Calculated properties

Calculations on Ga4Al2N3P3 [Cm] with DFT (PBEsol) yield a unit cell volume of 364.5 Å³ and a number of atoms in the cell of 24.
Calculations on zirconium trichloride [P6_3/mcm] with PBE+D3(BJ) yield a unit cell volume of 208.6 Å³, a number of atoms in the cell of 8 and a volume per atom of 26.07 Å³.
With HSE06 hybrid DFT, we obtain for RbYIn2Br6 [R3] a volume of the unit cell (hexagonal axes, 30 atoms) of 1229 Å³.
Calculations on Cs2MgCrCl6 [C2/m] with r2SCAN+U+rVV10 yield a unit cell volume (Z = 2) of 549.8 Å³.